Simulation summary

Q: What does r2SCAN+rVV10 give for galena (PbS)?
A: The formation energy per atom is -0.67 eV atom⁻¹.
Experiment gives it a formation enthalpy of -100.4 kJ/mol (298 K).

Task: estimate the DFT (PBEsol) result for K₃LuTa₂O₈ (potassium lutetium tantalum oxide) in P3̄m1.
Answer: polycrystalline shear modulus in the Voigt-Reuss-Hill approximation 23.79 GPa, isotropic Young's modulus in the Voigt–Reuss–Hill (VRH) scheme 60.42 GPa, elastic stiffness constant C11 98.16 GPa, elastic stiffness constant C12 28.15 GPa and elastic stiffness constant C13 11.66 GPa

Task: estimate the DFT (r2SCAN) result for a (312)-oriented surface of MgAl₃SnN₅ (magnesium aluminum tin nitride) in I4̄ (remark: may be polar).
Answer: specific surface energy 2.50 J/m2

Task: estimate the r2SCAN+rVV10 shifted to the HSE06 gap result for K₃Sc₃HfSe₈ (potassium scandium hafnium selenide) in R3̄m.
Answer: RI at 589 nm (polarization ⊥ c) 2.89 and refractive index along the c axis at 589 nm 2.45

Q: What does r2SCAN+D3 give for amorphous As48Si10Te42 (remark: a learned potential made the glass)?
A: The ΔEf is 0.088 eV atom⁻¹.

Q: What does r2SCAN with HSE06 band edges give for Fe3Si on CdS(000-1) (remark: this method failed a lab check: a barrier's change between two contacts on one III–V crystal; this method failed a lab check: a barrier's change between two nitrides or other such compounds on Si or Ge)?
A: The p-SBH is 2.05 eV.

Task: estimate the r2SCAN+rVV10 with HSE06 band edges result for S on As's site in Ba2GeAs2 in P21/c (site 4e at 0.24 0.6 0.66, in the growth that favours it most) (remark: further charges may be stable).
Answer: E_form at the VBM (q = +1) 0.78 eV and E_form at the VBM (q = -1) 2.01 eV

Task: estimate the rev-vdW-DF2 result for the Ca-Rh-Al compound Ca₂RhAl₃ in R3̄m.
Answer: D(E) averaged from about 0.2 eV below to about 0.2 eV above EF 0.499 states/eV per atom

Task: estimate the r2SCAN+rVV10 result for Y3In3TiTe8 in R-3m.
Answer: magnetic moment 0.01 μB per atom

Q: What does DFT (r2SCAN) give for ZrRhP in Pnma?
A: The u_rms(Zr) along a at 298 K is 0.058 Å, the rms displacement of Zr along the b axis at 298 K is 0.063 Å, the root-mean-square displacement of zirconium along the c axis at 298 K is 0.056 Å, the u_rms(Rh) along a at 298 K is 0.065 Å, the rms displacement of Rh along the b axis at 298 K is 0.062 Å and the root-mean-square displacement of rhodium along the c axis at 298 K is 0.064 Å.

Task: estimate the DFT (r2SCAN) result for the Ba-Mg-Rh compound BaMg₃Rh in Pm3̄m.
Answer: G 18.9 GPa, E-modulus 49.4 GPa, Poisson ratio (ν) 0.31, mass per unit volume 3.85 g/cc, incompressibility K 43.3 GPa and universal anisotropy index A^U 1.4

Q: What does DFT (r2SCAN) give for YPtGe2 in Cmcm?
A: The plasma frequency is 4.39 eV, the r.m.s. Fermi speed is 7.03 ×10⁵ m/s, the ρλ is 19.1 ×10⁻¹⁶ Ω m², the ωp,min is 3.11 eV, the maximum plasma energy ħω_p is 5.23 eV and the resistivity × MFP along the best axis is 15.0 ×10⁻¹⁶ Ω m².